Calculated properties

compound  space group  case  functional  remark  result
NaAgCdF4  Imma, orthorhombic  -  r2SCAN  -  electric field gradient V_zz at Cd -6.68 ×10²¹ V/m²; η_Q(Cd) 0.99
largely disordered LuV on amorphous ZrO2 with 4.5 O/nm² between them  -  -  r2SCAN  a learned potential made the glass; this method failed its lab check  eWF 3.392 eV
Rb2HOBr  P21/m, monoclinic  uniaxially strained by +0.5% along [001]  PBEsol  -  E_strain 0.046 meV per atom; uniaxial stress (tension positive) 0.116 GPa
Hf2ZrCu9  R-3m  -  r2SCAN  -  hafnium 5d occupation number per atom 3.2; Hf 5d-band center vs. E_F (occupied states) -2.45 eV; zirconium 4d occupation number per atom 3.2; Zr 4d-band center vs. E_F (occupied states) -2.10 eV; copper 3d occupation number per atom 9.7; Cu 3d-band center vs. E_F (occupied states) -3.37 eV
V3SBr7  Cm, monoclinic  -  r2SCAN+U+rVV10 shifted to the HSE06 gap  -  calculated absorption onset relative to the band gap 0.08 eV; threshold energy for direct absorption of 10 per micrometer 2.63 eV; direct absorption coefficient at 589 nm 0.00 per μm; ideal solar cell efficiency for a 0.5 μm thick absorber with direct absorption only 18.5 %
RhIr2Cu  P4mm, tetragonal  -  r2SCAN  -  CIE L* 90; a* 0.00; colour coordinate b* 3; CIELAB chroma C* 3
Mg5IrPd4  P4/mmm  193Ir Mössbauer spectrum  r2SCAN  -  Ir isomer shift δ (vs. Ir metal) -0.39 mm/s
SrCa2O3  C2/m  -  r2SCAN  -  CB to CB+1 separation ΔE at the CBM k-point 2.38 eV; smallest energy separation to the next band among states near the valence band maximum 0.00 eV; hole effective mass in the lightest direction 1.32 m_e; highest hole effective mass in any crystal direction 1.52 m_e; energy separation between the VBM and the opposite-spin valence band edge 0.00 eV; energy separation between the highest and second-highest valence bands at the VBM k-point 0.01 eV
Au2Zn4Ga  C2/m, monoclinic  -  r2SCAN  -  ΔE_f -0.14 eV atom⁻¹
Sc4TiAs5  -  (100) film, about 8 Å thick ({310} on the underlying cubic axes), with Hf for the outermost Sc  r2SCAN  -  electronic DOS in a window of about ±0.2 eV centered on the Fermi energy 0.501 states/eV per atom
Ta2NbRh9  P-3m1, trigonal  -  r2SCAN  -  mean atomic volume 14.4 Å³/atom
Ti2V2C3  C2/m, monoclinic  (001) surface, film thickness 14.8 Å  HSE06  doubtful  vacuum work function 4.13 eV
Mg5Hf3  P4/mmm, tetragonal  -  r2SCAN  -  energy width ΔE of the hyperbolic window 0.00 eV; mean ε2 over 800–2500 nm (interband only, no Drude term) 64
MgZn2F6  P42/mnm  -  r2SCAN  -  Mg RMS displacement per axis at 0 K 0.050 angstrom; Zn RMS displacement per axis at 0 K 0.042 angstrom; F RMS displacement per axis at 0 K 0.062 angstrom
Ti2Ru4Ga3  P-3m1  99Ru Mössbauer spectrum  r2SCAN  -  site-averaged isomer shift δ_IS (rel. to Ru metal) -0.36 mm/s
Ba4InTaO8  Cmmm, orthorhombic  electrons in the conduction band  r2SCAN + SOC  -  thermoelectric power at 900 K and a carrier density of 1e+18 cm⁻³ -660 μV K⁻¹; thermoelectric power at 900 K and a carrier density of 1e+19 cm⁻³ -463 μV K⁻¹; thermoelectric power at 900 K and a carrier density of 1e+20 cm⁻³ -274 μV K⁻¹; thermoelectric power at 900 K and a carrier density of 1e+21 cm⁻³ -114 μV K⁻¹